Calculated properties

- Ga3 Hf1 Ni12 (space group No. 123): r2SCAN total spin magnetic moment with spin-orbit coupling 2.31 μB per formula unit
- Mo1 Sb1 Ti2 (space group No. 123): r2SCAN total spin magnetic moment with spin-orbit coupling 0.33 μB per formula unit